{"formula": "(101) CdMgP4Sn2 surface", "sg": "I-4, #82", "case": "terminated by half a layer of Cd over P and Sn and, on the other side, terminated by half a layer of Cd over P and Mg", "xc": "r2SCAN+rVV10", "mean E_surf [J/m2]": 1.02, "mean tensile surface stress averaged over in-plane directions [N/m]": 1.4}
{"formula": "cubic Na2Se(111) on trigonal BaMg2Bi2(0001)", "xc": "r2SCAN+rVV10 with HSE06 band edges", "VBO (Na2Se − BaMg2Bi2) [eV]": -2.54}
{"formula": "orthorhombic YGe(111)/rhombohedral Ba3Nb2O8(01-15)", "xc": "r2SCAN+rVV10", "remark": "this method failed a lab check: work of separation", "work of separation [J/m2]": 1.34}
{"formula": "C11H15ClN4O", "sg": "P-1", "xc": "r2SCAN+rVV10", "E above hull [meV per atom]": 182, "cohesive energy E_c [eV/atom]": 4.66, "mass density [g/cm³]": 1.45}